We ran PET-OMAD-S (machine-learned potential) on CsCaBiBr₆ (P3̄1m) and found that its cell volume V is 703.0 Å³ and its number of atoms in the cell is 18. When Re₂GaC (P6₃/mmc) is calculated with PET-OMat-S (machine-learned potential), the cell volume V is 102.1 Å³, the number of formula units Z is 2 and the volume per atom is 12.76 Å³. When Si₃CSn₂ (Imm2) is calculated with PET-OMat-S (machine-learned potential), the cell volume V is 249.5 Å³ and the number of formula units Z is 2. When Ag₃SiTe₄ (Pmn2₁) is calculated with r²SCAN+rVV10, the cell volume V (16 atoms) is 476.5 Å³ and the volume per atom is 29.78 Å³. We ran r²SCAN on UPt (R3̄m) (remark: doubtful) and found that its cell volume V (hexagonal axes) is 114.3 Å³ and its number of atoms in the cell is 6. When gamma-AgI is calculated with PET-OMat-S (machine-learned potential), the cell volume V is 291.2 Å³, the number of formula units Z is 4 and the volume per atom is 36.40 Å³. When TiSn2S6 (P-3m1) is calculated with PBE+D3(BJ), the cell volume V (Z = 1) is 190.3 Å³. When CoMoF₇ (P2₁/m) is calculated with r²SCAN+U+rVV10, the cell volume V is 263.0 Å³ and the number of atoms in the cell is 18. When TiFeB₂ (P2₁/c) is calculated with PET-OMat-S (machine-learned potential), the cell volume V (16 atoms) is 147.7 Å³ and the volume per atom is 9.232 Å³. When Li₂ThBr₆ (P3̄1m) is calculated with r²SCAN+D3(BJ), the cell volume V (9 atoms) is 264.4 Å³. We ran rev-vdW-DF2 on B₄N₃As (P6̄m2) and found that its cell volume V is 91.00 Å³, its number of formula units Z is 1 and its volume per atom is 11.37 Å³. We ran PET-MAD-S 1.6 (machine-learned potential) on PdNiGeSi (Pmc2₁) and found that its cell volume V (Z = 2) is 112.3 Å³ and its volume per atom is 14.04 Å³.